Simulation summary

Al replacing Ga (Al_Ga) in Ag2GaGeTe4 in No. 82 (1 out of 4) was studied in r2SCAN+rVV10, where its density of states within about 0.4 eV of the Fermi level equals 0.312 states/eV per atom.
Within r2SCAN meta-GGA, LaY2Rh9 in R-3m is found to have a plasma frequency of 3.76 eV, a rms Fermi velocity of 3.23 ×10⁵ m/s, a resistivity times mean free path of 12.1 ×10⁻¹⁶ Ω m², a lowest plasma frequency of 3.18 eV, a highest plasma frequency of 4.02 eV and a resistivity times mean free path along best axis of 11.2 ×10⁻¹⁶ Ω m².
Within r2SCAN meta-GGA, La4SnGeO in Cmcm is found to have a volume of 28.7 Å³/atom.
Fm-3m TbTe(100) on P-3m1 Ag2F(01-11) was studied in r2SCAN+rVV10, where its work of separation equals 2.07 J/m², its shortest distance across equals 2.00 Å and its contact potential equals -1.31 eV.
Ca3Pd2Zn4 in C2/m was studied in r2SCAN meta-GGA, where its permittivity at 633 nm (ε1) equals -12 and its permittivity at 633 nm (ε2) equals 12.
Within SevenNet-0 (machine-learned potential), Al6N4PAs in No. 156 (remark: doubtful: it relaxed to a cell whose proportions differ from the given one's by over 8%) is found to have an elastic constant C44 of 42.79 GPa, a Poisson's ratio (Hill average) of 0.327, a Vickers hardness (empirical estimate) of 7.384 GPa, a longitudinal speed of sound in a polycrystal of 7.504 km/s, a transverse speed of sound in a polycrystal of 3.802 km/s and an elastic Debye temperature of 536.3 K.
CsGdZnTe3 in No. 63 was studied in r2SCAN, corrected for spin-orbit coupling, where its energy of formation equals -1.30 eV/atom.
Within r2SCAN meta-GGA, LaHfCo in No. 129 is found to have a unscreened plasma energy of free electrons of 4.82 eV, a least unscreened plasma energy over polarisations of 4.30 eV, a lowest plasmon of 12.87 eV, a sunlight absorbed by an opaque piece of 44 %, a daylight through a 10 nm film of 22 % and a width of hyperbolic range of 0.00 eV.
Within r2SCAN meta-GGA, Ti4IrBi2 in No. 140 is found to have a largest spin moment within a sphere of 0.57 μB and a best other order less best altermagnet of -13 meV per magnetic atom.
PdPtAl in Pnma was studied in r2SCAN meta-GGA, where its elastic constant (C44) equals 67.6 GPa, its elastic constant (C55) equals 44.7 GPa and its elastic constant (C66) equals 76.9 GPa.
Within r2SCAN meta-GGA, ZnMn3N2 in No. 194 (remark: metallic, and in good metals electrons carry most of the heat) is found to have a bulk over shear modulus of 1.32, a longitudinal sound speed of 6.05 km/s, a transverse sound speed of 3.71 km/s, a mean sound speed of 4.09 km/s, a Debye temperature of 548 K and a minimum lattice thermal conductivity of 1.5 W/(m K).
Within r2SCAN+U, BaCo(PO4)F in No. 19 is found to have a Curie Weiss temperature of -14 K.